Simulation summary

r2SCAN+rVV10 run on C14H11N3O2S in P-1 finished: ⟨V_Bader⟩(C) = 9.9 Å^3, ⟨V_Bader⟩(H) = 6.4 Å^3, ⟨V_Bader⟩(O) = 13.5 Å^3, ⟨V_Bader⟩(N) = 13.2 Å^3, ⟨V_Bader⟩(S) = 28.7 Å^3
r2SCAN meta-GGA run on Mo₂W₄Ta₃ in P3̄m1, No. 164 finished: ⟨V_Bader⟩(Ta) = 14.9 Å^3, ⟨V_Bader⟩(W) = 17.9 Å^3, ⟨V_Bader⟩(Mo) = 15.7 Å^3
r2SCAN+U run on CuAs₂O₆ in C2/c, No. 15 finished: ⟨V_Bader⟩(Cu) = 9.1 Å^3, ⟨V_Bader⟩(As) = 7.5 Å^3, ⟨V_Bader⟩(O) = 14.9 Å^3
r2SCAN+rVV10 run on InMnYTe₃ in Pnma, No. 62 finished: ⟨V_Bader⟩(Y) = 16.3 Å^3, ⟨V_Bader⟩(Mn) = 15.5 Å^3, ⟨V_Bader⟩(In) = 29.5 Å^3, ⟨V_Bader⟩(Te) = 42.4 Å^3
r2SCAN meta-GGA run on GaIrSc in Pnma, No. 62 finished: ⟨V_Bader⟩(Sc) = 10.7 Å^3, ⟨V_Bader⟩(Ir) = 25.8 Å^3, ⟨V_Bader⟩(Ga) = 14.4 Å^3
r2SCAN meta-GGA run on Tb3Si2O6Cl5 in C2/m finished: ⟨V_Bader⟩(Tb) = 14.9 Å^3, ⟨V_Bader⟩(Si) = 2.7 Å^3, ⟨V_Bader⟩(O) = 16.0 Å^3, ⟨V_Bader⟩(Cl) = 32.1 Å^3
r2SCAN meta-GGA run on Ga₄Mg₇Ba₃ in C2/m, No. 12 finished: ⟨V_Bader⟩(Ba) = 29.4 Å^3, ⟨V_Bader⟩(Mg) = 13.9 Å^3, ⟨V_Bader⟩(Ga) = 48.0 Å^3
r2SCAN meta-GGA run on Hf2Cu2Sn in P4/mbm finished: ⟨V_Bader⟩(Hf) = 15.2 Å^3, ⟨V_Bader⟩(Cu) = 16.7 Å^3, ⟨V_Bader⟩(Sn) = 23.9 Å^3
r2SCAN meta-GGA run on Zn₉Rh₄Ti₁₁ in Cmmm, No. 65 finished: ⟨V_Bader⟩(Ti) = 11.5 Å^3, ⟨V_Bader⟩(Rh) = 20.5 Å^3, ⟨V_Bader⟩(Zn) = 18.1 Å^3
r2SCAN meta-GGA run on Y2PtAu3 in Pmm2 finished: ⟨V_Bader⟩(Y) = 15.2 Å^3, ⟨V_Bader⟩(Pt) = 24.6 Å^3, ⟨V_Bader⟩(Au) = 24.6 Å^3
r2SCAN meta-GGA run on GaZn₂NiBa in P4/mmm, No. 123 finished: ⟨V_Bader⟩(Ba) = 26.5 Å^3, ⟨V_Bader⟩(Ni) = 16.1 Å^3, ⟨V_Bader⟩(Zn) = 20.1 Å^3, ⟨V_Bader⟩(Ga) = 21.9 Å^3
r2SCAN meta-GGA run on AlYSi in I4₁md, No. 109 finished: ⟨V_Bader⟩(Y) = 16.6 Å^3, ⟨V_Bader⟩(Al) = 12.3 Å^3, ⟨V_Bader⟩(Si) = 31.9 Å^3
r2SCAN meta-GGA run on Al₅NiZr in P4/mmm, No. 123 finished: ⟨V_Bader⟩(Zr) = 16.0 Å^3, ⟨V_Bader⟩(Ni) = 28.5 Å^3, ⟨V_Bader⟩(Al) = 13.6 Å^3
r2SCAN+U run on ScNiZnO₄ in C2/c, No. 15 finished: ⟨V_Bader⟩(Zn) = 10.8 Å^3, ⟨V_Bader⟩(Ni) = 7.8 Å^3, ⟨V_Bader⟩(Sc) = 8.0 Å^3, ⟨V_Bader⟩(O) = 12.3 Å^3
r2SCAN meta-GGA run on Zr6Ga2B in P-62m finished: ⟨V_Bader⟩(Zr) = 18.0 Å^3, ⟨V_Bader⟩(Ga) = 24.4 Å^3, ⟨V_Bader⟩(B) = 17.4 Å^3
r2SCAN+rVV10 run on K₂RbTeF in P4/mmm, No. 123 finished: ⟨V_Bader⟩(Rb) = 26.9 Å^3, ⟨V_Bader⟩(K) = 21.9 Å^3, ⟨V_Bader⟩(Te) = 62.5 Å^3, ⟨V_Bader⟩(F) = 16.5 Å^3